Simulation summary

1. monoclinic CN<sub>2</sub>NbTa<sub>2</sub> in Cm, no. 8: PET-MAD-S 1.6 (machine-learned potential) volume of the unit cell 132.5 Å³, number of atoms in the cell 12
2. Ga2GeTe in I-42d: r2SCAN+rVV10 volume of the unit cell (Z = 4) 418.2 Å³
3. monoclinic BiO<sub>2</sub> in C2/c, no. 15: r²SCAN volume of the unit cell (96 atoms) 1370 Å³
4. tetragonal AuLaOSe in P4/nmm, no. 129: MS1 volume of the unit cell 156.5 Å³, number of atoms in the cell 8
5. ZrO2 in P42/nmc: LDA volume of the unit cell (6 atoms) 64.87 Å³
6. MgHgS2 in R3m: PET-MAD-S 1.6 (machine-learned potential) volume of the unit cell (hexagonal axes) 292.7 Å³, number of formula units Z 3
7. Cd4Zn2S3Te3 in Cm: HSE volume of the unit cell (24 atoms) 671.1 Å³
8. monoclinic BiInS<sub>2</sub> in P2<sub>1</sub>/m, no. 11: r2SCAN+rVV10 volume of the unit cell (Z = 2) 220.9 Å³
9. monoclinic InNY<sub>2</sub> in C2/m, no. 12: HSE volume of the unit cell (8 atoms) 168.4 Å³
10. tetragonal Rh<sub>5</sub>Ru in P4/mmm, no. 123: MS-PBEl volume of the unit cell 81.75 Å³, number of formula units Z 1
11. tetragonal Mo<sub>3</sub>Ta<sub>2</sub> in P4/mmm, no. 123: PET-OMAD-S (machine-learned potential) volume of the unit cell 161.2 Å³, number of formula units Z 2
12. rhombohedral O<sub>6</sub>TeZn<sub>3</sub> in R-3, no. 148: HSE volume of the unit cell (hexagonal axes) 676.8 Å³, number of formula units Z 6